Compound; Space group; Functional; Degree of spin polarization of the current [%]; Minimum plasma frequency over all directions [eV]; Maximum plasma frequency over all directions [eV]; ρλ [10⁻¹⁶ Ω m²]; ρ × λ (best axis) [10⁻¹⁶ Ω m²]; ρλ figure of merit along the least favorable axis [10⁻¹⁶ Ω m²]
YNi5; P6/mmm; r2SCAN; 8; 4.17; 4.81; 10.6; 8.6; 12.1